Calculations on TaNb (Pm-3m) with DFT-PBEsol yield a cell volume of 35.16 Å³, a number of atoms in the cell of 2 and a volume per atom of 17.58 Å³.
Calculations on Mn6Cu2In (Immm) with DFT-HSE06 (remark: not the ground state; doubtful) yield a cell volume of 213.8 Å³ and a number of formula units Z of 2.
Calculations on CaHoCd4 (P6/mmm) with DFT-r2SCAN yield a volume of the unit cell of 150.5 Å³ and a number of formula units Z of 1.
With PBEsol+D3, we obtain for Cs2MgSn (Cmcm) a unit-cell volume (16 atoms) of 707.2 Å³.
Calculations on WMoIrNi (Pmmm) with SevenNet-l3i5 (machine-learned potential) yield a volume of the conventional unit cell of 57.23 Å³, a number of atoms in the cell of 4 and a volume per atom of 14.31 Å³.
Calculations on Na2F3 (R-3c) with DFT-r2SCAN yield a unit cell volume (hexagonal axes, 30 atoms) of 402.2 Å³.
With r2SCAN+U, we obtain for Sr2FeTaO6 (P4/mbm) a cell volume (20 atoms) of 250.6 Å³.
Calculations on Pb2ZnSnTe4 (P2/m) with DFT-PBEsol yield a unit-cell volume (Z = 1) of 239.7 Å³.
With r2SCAN+D3(BJ), we obtain for Bi2Te3SeCl8 (P1) a unit-cell volume of 443.3 Å³, a number of formula units Z of 1 and a volume per atom of 31.67 Å³.
Calculations on hexagonal-diamond Ge (P63/mmc) with DFT-PBE yield a volume of the unit cell of 96.53 Å³ and a number of atoms in the cell of 4.
With DFT-PBEsol, we obtain for La5LuAs6 (C2/m) a conventional cell volume (24 atoms) of 659.0 Å³ and a volume per atom of 27.46 Å³.
Calculations on Co2NiSi3P6 (C2) with DFT (LDA) yield a unit cell volume of 386.7 Å³, a number of atoms in the cell of 24 and a volume per atom of 16.11 Å³.